Calculated properties

Crystal; Symmetry; Method; Result
Ag7Pb; Fm-3m, #225; HSE06; unit cell volume (32 atoms) 607.4 Å³
chalcopyrite CuAlSe2; I-42d; PBE; "unit cell volume 355.7 Å³; number of atoms in the cell 16"
Ir7Rh2; P-31m, #162; r2SCAN+SOC; "unit cell volume 127.0 Å³; number of atoms in the cell 9"
NbZr2C; Cmcm, #63; PBEsol; "unit cell volume 259.2 Å³; number of formula units Z 4"